| compound | space group | method | result |
|---|---|---|---|
| lead(II,IV) oxide | No. 55 | r²SCAN | conventional cell volume (14 atoms) 238.6 Å³ |
| Cs₂CeSe₂Cl₂ | No. 139 | r²SCAN+rVV10 | unit cell volume (Z = 2) 532.0 Å³ |